First-principles data

crystal & symmetry & system & functional & remark & Seebeck coefficient at 600 K (doping 1e+18 per cm³) [μV/K] & Seebeck coefficient at 600 K (doping 1e+19 per cm³) [μV/K] & Seebeck coefficient at 600 K (doping 1e+20 per cm³) [μV/K] & Seebeck coefficient at 600 K (doping 1e+21 per cm³) [μV/K] \\
\hline
AgSn2TeS3 & R-3m, #166 & n-type conduction & r²SCAN+SOC & The undoped crystal's own electrons and holes change the coefficient by 10 μV/K or more up to 10¹⁹ per cm³ at 300 K, up to 10²⁰ at 600 K and up to 10²⁰ at 900 K, and the second set's often at heavier doping and lower temperature too. Those values hang on the gap, and on giving electrons and holes the same relaxation time. r2SCAN usually makes a gap too narrow. HSE06 gives these bands a gap of 0.49 eV & -35 & -59 & -181 & -80 \\